Simulation summary

Task: estimate the PBE result for orthorhombic TmNiAl2 (Cmcm, no. 63).
Answer: conventional cell volume 277.8 Å³ and number of formula units Z 4

Q: What does HISS+SOC give for orthorhombic PbGe5C2 (Pmm2, no. 25)?
A: The conventional cell volume is 144.9 Å³, the number of atoms in the cell is 8 and the volume per atom is 18.11 Å³.

Q: What does r2SCAN give for PrAsO3 (P21/m)?
A: The conventional cell volume is 138.2 Å³ and the number of atoms in the cell is 10.

Q: What does HISS give for triclinic Y4Sc2WO12 (P1, no. 1)?
A: The conventional cell volume (19 atoms) is 240.9 Å³.

Task: estimate the HSE06 result for orthorhombic SrCaPb (Pnma, no. 62).
Answer: conventional cell volume 431.6 Å³ and number of formula units Z 4

Q: What does r²SCAN+rVV10 give for Cr2TiO8 (C2/m)?
A: The conventional cell volume (22 atoms) is 284.0 Å³.

Task: estimate the r2SCAN result for Mg2SiO4 (R-3).
Answer: conventional cell volume (hexagonal axes) 1567 Å³, number of atoms in the cell 126 and volume per atom 12.44 Å³

Task: estimate the PBE result for rhombohedral AlV3O6 (R3, no. 146).
Answer: conventional cell volume (hexagonal axes, 30 atoms) 295.5 Å³